Computed values

Formula & Symmetry & System & Functional & Result \\
\hline
Ru2SiB2 & I4/mmm & 99Ru Mössbauer spectrum & r²SCAN & Ru isomer shift relative to Ru metal -0.20 mm/s; Mössbauer quadrupole coupling of ruthenium -0.23 mm/s; principal component of the electric field gradient at the ruthenium site -2.97 ×10²¹ V/m²; EFG asymmetry (Ru) 0.00 \\
tetragonal ZnRu$_2$Nb & P4/mmm & 99Ru Mössbauer spectrum & r²SCAN & Ru isomer shift relative to Ru metal -0.26 mm/s; Mössbauer quadrupole coupling of ruthenium -0.59 mm/s; principal component of the electric field gradient at the ruthenium site -7.65 ×10²¹ V/m²; EFG asymmetry (Ru) 0.11 \\
hexagonal Ru$_3$ZrB$_2$ & P6/mmm & 99Ru Mössbauer spectrum & r²SCAN & Ru isomer shift relative to Ru metal -0.15 mm/s \\
orthorhombic PtRuMg$_4$La$_2$ & Amm2 & 99Ru Mössbauer spectrum & r²SCAN & Ru isomer shift relative to Ru metal -0.27 mm/s; Mössbauer quadrupole coupling of ruthenium 0.96 mm/s; principal component of the electric field gradient at the ruthenium site 12.4 ×10²¹ V/m²; EFG asymmetry (Ru) 0.52 \\
tetragonal In$_2$RhRu & P4/mmm & 99Ru Mössbauer spectrum & r²SCAN & Ru isomer shift relative to Ru metal -0.81 mm/s; Mössbauer quadrupole coupling of ruthenium -0.26 mm/s; principal component of the electric field gradient at the ruthenium site -3.30 ×10²¹ V/m²; EFG asymmetry (Ru) 0.00 \\
orthorhombic Rh$_3$Ru$_2$Ca$_2$B$_4$ & Fmmm & 99Ru Mössbauer spectrum & r²SCAN & Ru isomer shift relative to Ru metal -0.03 mm/s; Mössbauer quadrupole coupling of ruthenium 1.02 mm/s; principal component of the electric field gradient at the ruthenium site 13.2 ×10²¹ V/m²; EFG asymmetry (Ru) 0.44 \\
La6RuRh2Pt & R3 & 99Ru Mössbauer spectrum & r²SCAN & Ru isomer shift relative to Ru metal 0.26 mm/s; Mössbauer quadrupole coupling of ruthenium -0.36 mm/s; principal component of the electric field gradient at the ruthenium site -4.65 ×10²¹ V/m²; EFG asymmetry (Ru) 0.00 \\
CoRu4Ir4 & I4/mmm & 99Ru Mössbauer spectrum & r²SCAN & Ru isomer shift relative to Ru metal -0.05 mm/s; Mössbauer quadrupole coupling of ruthenium 0.16 mm/s; principal component of the electric field gradient at the ruthenium site 2.02 ×10²¹ V/m²; EFG asymmetry (Ru) 0.18 \\
orthorhombic RuZnSr$_2$O$_5$ & Cmc2$_1$ & 99Ru Mössbauer spectrum & r²SCAN & Ru isomer shift relative to Ru metal -0.26 mm/s; Mössbauer quadrupole coupling of ruthenium 0.57 mm/s; principal component of the electric field gradient at the ruthenium site 7.41 ×10²¹ V/m²; EFG asymmetry (Ru) 0.02 \\
tetragonal Ru$_2$LaGeP & I4mm & 99Ru Mössbauer spectrum & r²SCAN & Ru isomer shift relative to Ru metal -0.44 mm/s; Mössbauer quadrupole coupling of ruthenium 0.20 mm/s; principal component of the electric field gradient at the ruthenium site 2.55 ×10²¹ V/m²; EFG asymmetry (Ru) 0.66 \\